When tetragonal UPdSb2 [P4/nmm, #129] is calculated with r2SCAN meta-GGA, the electrons per atom (filled shells, U 6d) is 2.7, the electrons per atom (filled shells, U 5f) is 3.0, the band centre from the Fermi level (filled shells, U 5f) is -0.65 eV, the electrons per atom (filled shells, Pd 4d) is 9.3, the band centre from the Fermi level (filled shells, Pd 4d) is -3.12 eV and the electrons per atom (filled shells, Sb 5s) is 1.5. When monoclinic LaNi8P2 [C2/m, #12] is calculated with r2SCAN meta-GGA, the electrons per atom (filled shells, P 3p) is 3.8 and the band centre from the Fermi level (filled shells, P 3p) is -5.47 eV. When tetragonal Ag4AlSn [P4/mmm, #123] is calculated with r2SCAN meta-GGA, the electrons per atom (filled shells, Sn 5p) is 2.9 and the band centre from the Fermi level (filled shells, Sn 5p) is -3.52 eV. We ran r²SCAN+rVV10 on monoclinic C6H2Cl3OTl [C2/c, #15] and found that its electrons per atom (filled shells, C 2p) is 2.6, its band centre from the valence band top (filled shells, C 2p) is -5.50 eV, its electrons per atom (filled shells, O 2p) is 4.7, its band centre from the valence band top (filled shells, O 2p) is -3.83 eV, its electrons per atom (filled shells, Cl 3p) is 5.0 and its band centre from the valence band top (filled shells, Cl 3p) is -3.96 eV. We ran r²SCAN+rVV10 on orthorhombic BaPdBi3 [Pmn2_1, #31] and found that its electrons per atom (filled shells, Ba 5p) is 6.0, its band centre from the Fermi level (filled shells, Ba 5p) is -14.02 eV, its electrons per atom (filled shells, Pd 4d) is 9.4, its band centre from the Fermi level (filled shells, Pd 4d) is -3.31 eV, its electrons per atom (filled shells, Bi 6s) is 1.9 and its band centre from the Fermi level (filled shells, Bi 6s) is -10.99 eV. We ran r2SCAN meta-GGA on tetragonal La2Rh3InGe4 [P-4m2, #115] and found that its electrons per atom (filled shells, Ge 4p) is 2.7 and its band centre from the Fermi level (filled shells, Ge 4p) is -3.18 eV. We ran r²SCAN+U on EuNpO3 [Pnma] and found that its electrons per atom (filled shells, Np 5f) is 3.8, its band centre from the valence band top (filled shells, Np 5f) is -2.44 eV, its electrons per atom (filled shells, O 2p) is 4.7 and its band centre from the valence band top (filled shells, O 2p) is -4.94 eV. We ran r²SCAN+U+rVV10 on monoclinic C4H8N2NiO6 [P2_1/c, #14] and found that its electrons per atom (filled shells, N 2p) is 4.1, its band centre from the valence band top (filled shells, N 2p) is -5.72 eV, its electrons per atom (filled shells, H 1s) is 0.7, its band centre from the valence band top (filled shells, H 1s) is -6.91 eV, its electrons per atom (filled shells, Ni 3d) is 8.2 and its band centre from the valence band top (filled shells, Ni 3d) is -2.13 eV. We ran r²SCAN+rVV10 on cubic Fr2AgAmI6 [Fm-3m, #225] and found that its electrons per atom (filled shells, Ag 4d) is 9.9, its band centre from the Fermi level (filled shells, Ag 4d) is -3.39 eV, its electrons per atom (filled shells, Am 6d) is 2.0, its electrons per atom (filled shells, Am 5f) is 6.5, its band centre from the Fermi level (filled shells, Am 5f) is -0.60 eV and its electrons per atom (filled shells, I 5p) is 5.4. We ran r²SCAN+U on tetragonal Cs4NpF10 [I4/m, #87] and found that its electrons per atom (filled shells, F 2p) is 5.5 and its band centre from the valence band top (filled shells, F 2p) is -2.73 eV. When orthorhombic TiIr [Cmcm, #63] is calculated with r2SCAN meta-GGA, the electrons per atom (filled shells, Ti 3d) is 2.8, the band centre from the Fermi level (filled shells, Ti 3d) is -3.00 eV, the electrons per atom (filled shells, Ir 5d) is 8.0 and the band centre from the Fermi level (filled shells, Ir 5d) is -3.74 eV. When Cs8SI3Cl3 [R-3m] is calculated with r²SCAN+rVV10, the electrons per atom (filled shells, Cl 3p) is 5.8 and the band centre from the valence band top (filled shells, Cl 3p) is -2.91 eV. We ran r2SCAN meta-GGA on orthorhombic Ti6Co5Rh [Immm, #71] and found that its electrons per atom (filled shells, Ti 3d) is 2.9, its band centre from the Fermi level (filled shells, Ti 3d) is -2.38 eV, its electrons per atom (filled shells, Co 3d) is 7.8, its band centre from the Fermi level (filled shells, Co 3d) is -2.66 eV, its electrons per atom (filled shells, Rh 4d) is 8.3 and its band centre from the Fermi level (filled shells, Rh 4d) is -3.76 eV. When orthorhombic GeV4Se8 [Imm2, #44] is calculated with r2SCAN meta-GGA, the electrons per atom (filled shells, Ge 4s) is 1.4, the band centre from the Fermi level (filled shells, Ge 4s) is -9.65 eV, the electrons per atom (filled shells, Ge 4p) is 2.1, the electrons per atom (filled shells, V 3d) is 3.7, the band centre from the Fermi level (filled shells, V 3d) is -1.95 eV and the electrons per atom (filled shells, Se 4p) is 4.5. We ran r2SCAN meta-GGA on hexagonal Ti4GeSiC2 [P-6m2, #187] and found that its electrons per atom (filled shells, Si 3p) is 2.9, its band centre from the Fermi level (filled shells, Si 3p) is -3.22 eV, its electrons per atom (filled shells, C 2p) is 3.3 and its band centre from the Fermi level (filled shells, C 2p) is -3.62 eV. When tetragonal La2Rh4Ge3Si [P-4m2, #115] is calculated with r2SCAN meta-GGA, the electrons per atom (filled shells, Ge 4s) is 1.4, the band centre from the Fermi level (filled shells, Ge 4s) is -9.18 eV, the electrons per atom (filled shells, Ge 4p) is 2.7, the band centre from the Fermi level (filled shells, Ge 4p) is -3.44 eV, the electrons per atom (filled shells, Si 3p) is 2.7 and the band centre from the Fermi level (filled shells, Si 3p) is -3.37 eV.